We ran DFT-HSE06 on tetragonal BaAgSeF [P4/nmm] and found that its calculated least direct gap is 2.34 eV.
We ran DFT-r2SCAN on orthorhombic Y4Pt3Si [Pmm2] and found that its bulk modulus is 105 GPa.